Simulation summary

We ran DFT (LDA) on B2 iron monoaluminide (remark: other calculations of this phase find no net moment) and found that its magnetic moment is 0.59 μB per formula unit.

When Fe4Co6NiPd5 (P-1) is calculated with DFT-r2SCAN (remark: another spin order may be lower), the magnetic moment is 25.21 μB per formula unit.

When Y4Cr2NbSbO14 (C2/m) is calculated with r2SCAN+U (remark: the magnetic order is undecided), the magnetic moment is 6.00 μB per formula unit.

When Mn₃Pd₁₂Zn (P4/mmm) is calculated with DFT-r2SCAN, the magnetic moment is 0.00 μB per formula unit.